Computed values

RbZnSb (P6₃/mmc, #194) / PET-MAD-S 1.6 (machine-learned potential) / elastic constant C44: 12.89 GPa / Poisson's ratio (Hill average): 0.205 / longitudinal speed of sound in a polycrystal: 3.440 km/s / transverse speed of sound in a polycrystal: 2.096 km/s / elastic Debye temperature: 214.1 K
CdHg₂ZnS₄ (I-42m, #121) / PET-OMAD-S (machine-learned potential) / elastic constant C44: 28.71 GPa / Poisson's ratio (Hill average): 0.358 / longitudinal speed of sound in a polycrystal: 3.776 km/s / transverse speed of sound in a polycrystal: 1.775 km/s / elastic Debye temperature: 207.8 K
PdNi₆ (R-3m, #166) / MEAM (force field) / elastic constant C44: 70.58 GPa / Poisson's ratio (Hill average): 0.310 / longitudinal speed of sound in a polycrystal: 5.636 km/s / transverse speed of sound in a polycrystal: 2.960 km/s / elastic Debye temperature: 434.7 K
MoMn₂Si (Fm-3m, #225) / PBEsol / elastic constant C44: 128.2 GPa / Poisson's ratio (Hill average): 0.305 / longitudinal speed of sound in a polycrystal: 7.402 km/s / transverse speed of sound in a polycrystal: 3.917 km/s / elastic Debye temperature: 574.3 K
CoNi3Ag4 (R3m) / MACE-MPA-0 (machine-learned potential) / elastic constant C44: 35.79 GPa / Poisson's ratio (Hill average): 0.336 / longitudinal speed of sound in a polycrystal: 4.401 km/s / transverse speed of sound in a polycrystal: 2.190 km/s / elastic Debye temperature: 299.5 K
Cd₄Hg₃S₆Se (R3m, #160) / Stillinger-Weber (force field) / elastic constant C44: 28.53 GPa / Poisson's ratio (Hill average): 0.279 / longitudinal speed of sound in a polycrystal: 4.105 km/s / transverse speed of sound in a polycrystal: 2.271 km/s / elastic Debye temperature: 256.4 K
V₃Ta₂NbC₆ (P-3m1, #164) / PET-OMAD-S (machine-learned potential) / elastic constant C44: 193.6 GPa / Poisson's ratio (Hill average): 0.263 / longitudinal speed of sound in a polycrystal: 7.340 km/s / transverse speed of sound in a polycrystal: 4.162 km/s / elastic Debye temperature: 641.9 K
CdGa₂GeAs₄ (I-42m, #121) / PET-OMat-S+D3(BJ) (machine-learned potential) / elastic constant C44: 39.04 GPa / Poisson's ratio (Hill average): 0.288 / longitudinal speed of sound in a polycrystal: 4.331 km/s / transverse speed of sound in a polycrystal: 2.362 km/s / elastic Debye temperature: 271.5 K
U₂Fe₂Ga (P4/mbm, #127) / PET-OMat-S (machine-learned potential) / elastic constant C44: 53.30 GPa / Poisson's ratio (Hill average): 0.357
Sr₄ZnCd (P4/nmm, #129) / PET-MAD-S 1.6 (machine-learned potential) / elastic constant C44: 13.19 GPa / Poisson's ratio (Hill average): 0.202 / longitudinal speed of sound in a polycrystal: 3.001 km/s / transverse speed of sound in a polycrystal: 1.834 km/s / elastic Debye temperature: 177.7 K
chalcopyrite AgAlTe₂ / PET-OMat-S (machine-learned potential) / elastic constant C44: 21.78 GPa / Poisson's ratio (Hill average): 0.330 / longitudinal speed of sound in a polycrystal: 3.522 km/s / transverse speed of sound in a polycrystal: 1.774 km/s / elastic Debye temperature: 187.6 K
Ti₅WCu₄ (P4/mmm, #123) / MACE-MPA-0 (machine-learned potential) / elastic constant C44: 67.10 GPa / Poisson's ratio (Hill average): 0.346 / longitudinal speed of sound in a polycrystal: 4.845 km/s / transverse speed of sound in a polycrystal: 2.351 km/s / elastic Debye temperature: 319.6 K
MgInSnP (P4mm, #99) / PBEsol / elastic constant C44: -11.28 GPa
In₂Ga₃P₂Bi₃ (R3m, #160) / PET-OMAD-S (machine-learned potential) / elastic constant C44: 17.66 GPa / Poisson's ratio (Hill average): 0.322 / longitudinal speed of sound in a polycrystal: 3.310 km/s / transverse speed of sound in a polycrystal: 1.696 km/s / elastic Debye temperature: 184.2 K
Cd₅S₄Te (I-4, #82) / Stillinger-Weber (force field) / elastic constant C44: 40.24 GPa / Poisson's ratio (Hill average): 0.242 / longitudinal speed of sound in a polycrystal: 4.506 km/s / transverse speed of sound in a polycrystal: 2.628 km/s / elastic Debye temperature: 291.2 K
RuPtNiAl3 (P4mm) / PET-OMat-S (machine-learned potential) / elastic constant C44: 96.41 GPa / Poisson's ratio (Hill average): 0.293 / longitudinal speed of sound in a polycrystal: 5.704 km/s / transverse speed of sound in a polycrystal: 3.086 km/s / elastic Debye temperature: 431.4 K
HfCr2In (P4/mmm) / r²SCAN (remark: not the ground state) / elastic constant C44: 99.28 GPa / largest spin moment on one atom: 2.731 μB / Poisson's ratio (Hill average): 0.234 / longitudinal speed of sound in a polycrystal: 4.603 km/s / transverse speed of sound in a polycrystal: 2.713 km/s / elastic Debye temperature: 346.6 K
RbHgBiCl₆ (P312, #149) / MACE-MPA-0 (machine-learned potential) / elastic constant C44: 3.44 GPa / highest zone-centre vibration of the computed cell: 239.9 cm⁻¹ / Poisson's ratio (Hill average): 0.338 / longitudinal speed of sound in a polycrystal: 2.073 km/s / transverse speed of sound in a polycrystal: 1.026 km/s / elastic Debye temperature: 103.9 K
In3PSb2 (P3m1) / PBEsol / elastic constant C44: 18.42 GPa / Poisson's ratio (Hill average): 0.296 / Vickers hardness (empirical estimate): 3.418 GPa / longitudinal speed of sound in a polycrystal: 3.784 km/s / transverse speed of sound in a polycrystal: 2.037 km/s / elastic Debye temperature: 214.6 K
AuCu₂In (I-4m2, #119) / PBEsol / elastic constant C44: 45.95 GPa / Drude plasma energy (mean over directions): 7.921 eV / Drude plasma energy (in the basal plane): 8.037 eV / Drude plasma energy (along c): 7.682 eV / resistivity times mean free path, ρλ (mean over directions): 8.958 10⁻¹⁶ Ω m² / resistivity times mean free path, ρλ (in the basal plane): 8.830 10⁻¹⁶ Ω m²
Li4ZnP2 (R-3m) / MACE-MPA-0 (machine-learned potential) / elastic constant C44: 5.46 GPa / Poisson's ratio (Hill average): 0.313
Zr₄In₂BO (P-3m1, #164) / MACE-MPA-0 (machine-learned potential) / elastic constant C44: 58.82 GPa / Poisson's ratio (Hill average): 0.334 / longitudinal speed of sound in a polycrystal: 5.029 km/s / transverse speed of sound in a polycrystal: 2.508 km/s / elastic Debye temperature: 317.2 K
MgHg₆Te₇ (R3m, #160) / PBEsol / elastic constant C44: 11.59 GPa / Poisson's ratio (Hill average): 0.352 / longitudinal speed of sound in a polycrystal: 2.837 km/s / transverse speed of sound in a polycrystal: 1.357 km/s / elastic Debye temperature: 139.8 K
Ru₃IrNi₂ (P3m1, #156) / PET-OMat-S (machine-learned potential) / elastic constant C44: 98.08 GPa / Poisson's ratio (Hill average): 0.292 / longitudinal speed of sound in a polycrystal: 5.758 km/s / transverse speed of sound in a polycrystal: 3.121 km/s / elastic Debye temperature: 439.9 K